Simulation summary

According to r2SCAN, tetragonal Pd3Nb2 [I4/mmm] has a reflectance (450 nm) of 52 %, a reflectance (550 nm) of 62 %, a reflectance (633 nm) of 68 % and a reflectance (650 nm) of 69 %.
At the r2SCAN level, tetragonal PdRhYCa [P4mm] shows a reflectance (450 nm) of 42 %, a reflectance (550 nm) of 55 %, a reflectance (633 nm) of 65 % and a reflectance (650 nm) of 66 %.
According to r2SCAN, orthorhombic Sn2GaInAu4 [Imma] has a reflectance (450 nm) of 85 %, a reflectance (550 nm) of 83 %, a reflectance (633 nm) of 81 % and a reflectance (650 nm) of 80 %.
At the r2SCAN level, orthorhombic RuMo2B2 [Pnnm] shows a reflectance (450 nm) of 56 %, a reflectance (550 nm) of 59 %, a reflectance (633 nm) of 64 % and a reflectance (650 nm) of 65 %.
At the r2SCAN level, orthorhombic FeMn2Ge3 [Cmmm] shows a reflectance (450 nm) of 46 %, a reflectance (550 nm) of 53 %, a reflectance (633 nm) of 54 % and a reflectance (650 nm) of 54 %.
At the r2SCAN level, orthorhombic Ga4AuPdY2 [Amm2] shows a reflectance (450 nm) of 52 %, a reflectance (550 nm) of 54 %, a reflectance (633 nm) of 54 % and a reflectance (650 nm) of 54 %.
According to r2SCAN, La3AuC [P21/m] has a reflectance (450 nm) of 44 %, a reflectance (550 nm) of 49 %, a reflectance (633 nm) of 46 % and a reflectance (650 nm) of 46 %.
At the r2SCAN level, monoclinic Ni8VB2 [C2/m] shows a reflectance (450 nm) of 60 %, a reflectance (550 nm) of 64 %, a reflectance (633 nm) of 66 % and a reflectance (650 nm) of 66 %.
At the r2SCAN level, monoclinic Pd4Mg2Sr3 [C2/m] shows a reflectance (450 nm) of 43 %, a reflectance (550 nm) of 48 %, a reflectance (633 nm) of 56 % and a reflectance (650 nm) of 57 %.
At the r2SCAN level, monoclinic AuPd5Sc4 [C2/m] shows a reflectance (450 nm) of 37 %, a reflectance (550 nm) of 46 %, a reflectance (633 nm) of 46 % and a reflectance (650 nm) of 48 %.
According to r2SCAN, monoclinic IrLaC2 [Cc] has a reflectance (450 nm) of 41 %, a reflectance (550 nm) of 43 %, a reflectance (633 nm) of 48 % and a reflectance (650 nm) of 47 %.
According to r2SCAN, monoclinic Ga2AuLa2 [C2/m] has a reflectance (450 nm) of 51 %, a reflectance (550 nm) of 52 %, a reflectance (633 nm) of 53 % and a reflectance (650 nm) of 53 %.
At the r2SCAN level, La2Pt3Al4Sn [P-4m2] shows a reflectance (450 nm) of 51 %, a reflectance (550 nm) of 48 %, a reflectance (633 nm) of 55 % and a reflectance (650 nm) of 56 %.
According to r2SCAN, orthorhombic Ga8Au3Tb3 [Immm] has a reflectance (450 nm) of 61 %, a reflectance (550 nm) of 63 %, a reflectance (633 nm) of 62 % and a reflectance (650 nm) of 62 %.
According to r2SCAN, SrLa4Pt4 [I4/m] has a reflectance (450 nm) of 21 %, a reflectance (550 nm) of 52 %, a reflectance (633 nm) of 65 % and a reflectance (650 nm) of 66 %.
According to r²SCAN+rVV10, tetragonal PdCa3Ba [I4mm] has a reflectance (450 nm) of 47 %, a reflectance (550 nm) of 61 %, a reflectance (633 nm) of 63 % and a reflectance (650 nm) of 64 %.
According to r2SCAN, tetragonal AlZn2Ni5 [I4/mmm] has a reflectance (450 nm) of 50 %, a reflectance (550 nm) of 60 %, a reflectance (633 nm) of 65 % and a reflectance (650 nm) of 66 %.
According to r²SCAN+rVV10, Ag2CuSnSe3S [Cm] has a reflectance (450 nm) of 19 %, a reflectance (550 nm) of 20 %, a reflectance (633 nm) of 26 % and a reflectance (650 nm) of 26 %.
At the r2SCAN level, orthorhombic IrRhO4 [Cmmm] shows a reflectance (450 nm) of 30 %, a reflectance (550 nm) of 22 %, a reflectance (633 nm) of 24 % and a reflectance (650 nm) of 25 %.
At the r2SCAN level, rhombohedral Al3PdMg2 [R-3m] shows a reflectance (450 nm) of 70 %, a reflectance (550 nm) of 65 %, a reflectance (633 nm) of 68 % and a reflectance (650 nm) of 68 %.
According to r2SCAN, hexagonal Co3DyB2 [P6/mmm] has a reflectance (450 nm) of 48 %, a reflectance (550 nm) of 52 %, a reflectance (633 nm) of 55 % and a reflectance (650 nm) of 56 %.
According to r2SCAN, ScZrTi2N4 [P2/m] has a reflectance (450 nm) of 14 %, a reflectance (550 nm) of 57 %, a reflectance (633 nm) of 77 % and a reflectance (650 nm) of 79 %.
At the r2SCAN level, Ti2Nb3Al4 [C2/m] shows a reflectance (450 nm) of 52 %, a reflectance (550 nm) of 53 %, a reflectance (633 nm) of 56 % and a reflectance (650 nm) of 56 %.
At the r2SCAN level, hexagonal Sn2Pd3Ba [P6/mmm] shows a reflectance (450 nm) of 45 %, a reflectance (550 nm) of 54 %, a reflectance (633 nm) of 52 % and a reflectance (650 nm) of 51 %.